crystal  space group  case  method  ε_static as supplied to AMSET  effective phonon energy for polar optical scattering [meV]
CuPt-ordered GaAs0.5P0.5  -  -  phonons at Γ and the response to a field (r2SCAN)  12.3  42
orthorhombic Ba2CeThAs4  Imma  temperature: 600, bands: hse06, carriers: holes, doping: 19  phonons at Γ and the response to a field (r2SCAN+rVV10)  30.5  23
Ag2ZnO2  P21/c  -  phonons at Γ and the response to a field (r2SCAN)  9.9  39
Li6LaAs3  R-3m  temperature: 900, bands: hse06, carriers: electrons, doping: 19  phonons at Γ and the response to a field (r2SCAN)  24.9  30